Within r2SCAN+rVV10, monoclinic CeHgK₂S₄ [P2/m] is found to have a m_h* (∥ b) of 0.50 m₀, a hole mass along an axis tilted 13° from [101] of 3.6 m₀ and a hole mass along an axis tilted 8° from [101̄] of 16 m₀.

monoclinic CaCuF₅ [P2₁/c] was studied in r2SCAN shifted to the HSE06 gap, where its n(0) equals 1.61, its electronic contribution to the dielectric constant equals 2.60, its refractive index n (λ = 589 nm) equals 1.66, its static electronic birefringence equals 0.100, its Δn(589 nm) equals 0.135 and its V-number equals 17.

Sc2Pd2Bi [P4/mbm] was studied in r2SCAN meta-GGA, where its EFG V_zz (Sc) equals 3.62 ×10²¹ V/m², its η_Q(Sc) equals 0.73, its Sc NQCC (absolute value) equals 19.3 MHz, its highest ν_NQR(Sc) equals 3.89 MHz, its EFG V_zz (Pd) equals -7.05 ×10²¹ V/m² and its η_Q(Pd) equals 0.40.

monoclinic C₇H₈Cl₂Pt [C2/c] was studied in r2SCAN+rVV10, where its mean atomic volume equals 10.7 A^3/atom.